Calculated properties

* PtMgSi (space group #62): r2SCAN rms displacement at 298 K (Mg, a) 0.101 Å, rms displacement at 298 K (Mg, b) 0.102 Å, rms displacement at 298 K (Mg, c) 0.098 Å, rms displacement at 298 K (Pt, a) 0.100 Å, rms displacement at 298 K (Pt, b) 0.086 Å, rms displacement at 298 K (Pt, c) 0.082 Å
* SnLi$_{2}$ (space group #63): r2SCAN mean Bader charge (Li) 0.85 e, mean Bader charge (Sn) -1.70 e
* CsAg(NO3)2 (space group C2/m), electrons: HSE06 with spin–orbit coupling Seebeck coefficient at 600 K (doping 1e+18 per cm³) -758 μV/K, Seebeck coefficient at 600 K (doping 1e+19 per cm³) -560 μV/K, Seebeck coefficient at 600 K (doping 1e+20 per cm³) -362 μV/K, Seebeck coefficient at 600 K (doping 1e+21 per cm³) -165 μV/K
* AlCu$_{6}$ (space group #166), (10-11)-oriented surface, 11.2 Å thick: r2SCAN calculated band gap 0.00 eV
* InCuPtTi (space group #216), lattice fixed to that of TiNiCuIn: HSE06 calculated band gap 0.00 eV
* Pb$_{2}$SrO$_{2}$Te (space group #11): r2SCAN+rVV10 shifted to the HSE06 gap refractive index at 589 nm (along b) 2.92, refractive index at 589 nm (at 5° from c) 3.16, refractive index at 589 nm (nearly perpendicular to the bc plane) 3.82
* UKRbCl$_{6}$ (space group #163): r2SCAN+U volume 37.0 Å³/atom
* Sr2InGaN (space group P21/m): r2SCAN+rVV10 states at the Fermi level per eV per atom of its element (Sr 4d) 0.26, states at the Fermi level per eV per atom of its element (In 5s) 0.018, states at the Fermi level per eV per atom of its element (In 5p) 0.89, states at the Fermi level per eV per atom of its element (Ga 4s) 0.013, states at the Fermi level per eV per atom of its element (Ga 4p) 0.21, states at the Fermi level per eV per atom of its element (N 2p) 0.077
* Ba4O3 (space group P-43m): r2SCAN+rVV10 and r2SCAN (remark: signs depend on the cell's orientation) piezoelectric strain coefficient (d14) -7.1 pC/N
* Rh$_{2}$GeS$_{5}$ (space group #5): r2SCAN+rVV10 density 4.94 g/cm³, energy above competing phases 33 meV/atom, cohesive energy 4.41 eV/atom
* V$_{2}$O$_{5}$ (space group #12), holes: HSE06 with spin–orbit coupling Seebeck coefficient at 900 K (doping 1e+19 per cm³) 643 μV/K, Seebeck coefficient at 900 K (doping 1e+21 per cm³) 246 μV/K
* AgHg$_{2}$O$_{5}$N (space group #62): r2SCAN+rVV10 energy above hull 0.0 meV/atom, cohesive energy 3.04 eV/atom, density 7.94 g/cm³, formation energy with spin-orbit coupling -0.402 eV/atom
* Hf$_{7}$N (space group #194), (11-20)-oriented surface: r2SCAN surface energy 2.08 J/m2
* Er2Si2O7 (space group C2/m): r2SCAN (remark: 4f levels left out) calculated band gap 5.44 eV
* melt-quenched amorphous Ga$_{2}$O$_{3}$–SnO$_{2}$ (63.9 mol% Ga$_{2}$O$_{3}$, 36.1 mol% SnO$_{2}$): r2SCAN with HSE06's shift (remark: a learned potential made the glass) refractive index at 633 nm 1.939
* ordered CuBSe$_{1.5}$S$_{0.5}$ (space group #5), electrons: r2SCAN with spin–orbit coupling Seebeck coefficient at 600 K (doping 1e+18 per cm³) -523 μV/K, Seebeck coefficient at 600 K (doping 1e+19 per cm³) -330 μV/K, Seebeck coefficient at 600 K (doping 1e+20 per cm³) -173 μV/K, Seebeck coefficient at 600 K (doping 1e+21 per cm³) -71 μV/K
* Zr$_{2}$InN(0001)/Au(111) junction: r2SCAN+rVV10 work of separation 4.02 J/m², shortest distance across 2.71 Å, contact potential -0.570 eV
* TiNbV3Mo (space group R3m), spin-orbit: if heavy: r2SCAN with the coupling to phonons Sommerfeld coefficient γ in r2SCAN, with any correction for spin-orbit coupling 35.19 mJ/(mol K²)
* BaSb$_{3}$ (space group #12): r2SCAN+rVV10 mean Bader charge (Ba) 1.30 e, mean Bader charge (Sb) -0.43 e
* Mg2VO4 (space group I41/amd): r2SCANh volume 10.2 Å³/atom
* wurtzite ZnO, $\mathrm{Na_{i}}$ migration, q = +1: HSE06 migration barrier (within the (0 0 1) plane) 0.97 eV
* Zn$_{2}$Cd$_{2}$CaTe$_{5}$ (space group #44): PBEsol hole mass (harmonic mean over directions) 0.603 m_e
* ZrMgTeO$_{6}$ (space group #163): r2SCAN rms displacement at 298 K (Mg, c) 0.089 Å, rms displacement at 298 K (Mg, perpendicular to c) 0.093 Å, rms displacement at 298 K (Zr, c) 0.119 Å, rms displacement at 298 K (Zr, perpendicular to c) 0.064 Å, rms displacement at 298 K (Te, c) 0.066 Å, rms displacement at 298 K (Te, perpendicular to c) 0.058 Å
* alpha-As, uniaxially strained by -2% along [1-100]: r2SCAN+D3(BJ) mean transverse strain 1.074 %